DFT results

According to r2SCAN+rVV10, Ca2PaPuAs4 (P2/m) has a magnetic moment per atom of 0.62 μB/atom.
According to r2SCAN shifted to the HSE06 gap, silver copper selenide (Cmcm) has a calculated absorption onset energy minus bandgap of 0.41 eV, an absorption threshold for vertical transitions at α = 10 μm⁻¹ of 1.54 eV, a linear absorption coefficient (direct transitions, 589 nm) of 13 per μm and a photovoltaic efficiency limit of a 0.5 μm film from direct optical transitions of 19.6 %.
At the r2SCAN+rVV10 with HSE06 band edges level, monoclinic Ba$_2$TiO$_4$ (010)/4H SiC (0001)A shows a valence band offset E$_v$(Ba$_2$TiO$_4$) − E$_v$(SiC) of -1.99 eV and a conduction band offset E$_c$(Ba$_2$TiO$_4$) − E$_c$(SiC) of 0.636 eV.
According to GW (G0W0@r2SCAN), LaMg2TaN4 (Pmn21) has a renormalisation factor Z at the valence-band maximum of 0.76 and a Z$_{CBM}$ of 0.81.
At the r2SCAN+rVV10 with HSE06 band edges level, I-42d SiO2(100) on P4/nmm LaOF(100) shows a valence band offset E$_v$(SiO$_2$) − E$_v$(LaOF) of -0.750 eV and a conduction band offset E$_c$(SiO$_2$) − E$_c$(LaOF) of 0.684 eV.
At the SCAN+rVV10 level, GaAl3SbAs3 (R3m) (-1.2% uniaxial strain along [1-100]) shows an atomic volume of 23.9 Å^3/atom.
At the r2SCAN shifted to the HSE06 gap level, K$_2$S$_5$Ti$_2$ (C2/c) shows a calculated absorption onset energy minus bandgap of 0.25 eV, an absorption threshold for vertical transitions at α = 10 μm⁻¹ of 2.57 eV, a linear absorption coefficient (direct transitions, 589 nm) of 0.00 per μm and a photovoltaic efficiency limit of a 0.5 μm film from direct optical transitions of 12.4 %.
According to r2SCAN+rVV10, Ag5SbTe6 (C2/m) has an electric field gradient V$_{zz}$ at Sb of 1.75 ×10²¹ V/m², a Sb quadrupolar asymmetry parameter η$_Q$ of 0.67, a magnitude of C$_Q$(Sb) of 23.0 MHz and a highest NQR transition frequency for Sb of 6.43 MHz.
At the r2SCAN meta-GGA level, Cu$_4$YZr (Pmmm) shows an Y 4d partial density of states at the Fermi level per eV per Y atom of 0.89, a Zr 4d partial density of states at the Fermi level per eV per Zr atom of 1.50 and a Cu 3d partial density of states at the Fermi level per eV per Cu atom of 0.093.
At the r2SCAN+U level, MgO$_{12}$Pu$_3$Rb$_2$ (P$\bar{1}$) shows a magnitude of C$_Q$(Mg) of 1.40 MHz and a highest NQR transition frequency for Mg of 0.385 MHz.
At the MACE-MPA-0 (machine-learned potential) level, Al$_3$GaN$_2$P$_2$ (P3m1) ((0001) in-plane biaxial strain of +1.5%) shows an atomic volume of 15.9 Å^3/atom.
At the GGA-PBEsol level, Mg$_2$PbSnTe$_4$ (P2/m) shows a frequency of the lowest Γ-point optical mode (negative values denote imaginary frequencies) of 33.40 1/cm.
At the r2SCAN+rVV10 level, tetragonal CuMnAs (001) on cubic MgO (100) shows a minimum distance across the interface d$_{min}$ of 2.20 Å and a dipole potential step across the interface of 1.70 eV.
At the GGA-PBEsol level, Hf$_2$NiSbTi$_4$ (Pm) ((100) in-plane biaxial strain of -1.6%) shows a D(E) averaged from about 0.2 eV below to about 0.2 eV above E$_F$ of 0.910 states/eV per atom, an energy relative to the unstrained structure of 7.113 meV/atom and an average of the two in-plane principal stresses (tension taken as positive) of -4.372 GPa.
According to r2SCAN+rVV10, the W (110)/TiAl-ended Ti$_3$AlN (111) (antiperovskite type) interface has an ideal work of separation of 5.81 J/m2, a work of adhesion (capped at twice the metal surface energy) of 5.81 J/m2, a contact angle θ of 61.0 ° and an interfacial distance of 2.17 Å.
At the r2SCAN meta-GGA level, La$_6$O$_{12}$Sb$_4$Te$_3$ (Fd$\bar{3}$m) (600 K) shows a third-order force as a percentage of the second-order force for classical thermal displacements of 22, a percentage contribution of four-phonon processes to the scattering of heat-carrying phonons of 8 and a Wigner coherence term as a percentage of total κ$_L$ of 28.